Task: estimate the r2SCAN result for Ni2RhPt3 (P4/mmm).
Answer: volume 13.7 Å³/atom

Q: What does PBEsol give for Sr2La2NiTa2N7 (Immm)?
A: The volume is 15.6 Å³/atom.

Q: What does r2SCAN+rVV10 give for As2 Mn1 Y6 (P6̄2m)?
A: The volume is 25.5 Å³/atom.

Q: What does rigid-ion Morse (force field) give for Ca4 O10 Ti3 (I4/mmm) (at 10 GPa)?
A: The volume is 11.2 Å³/atom.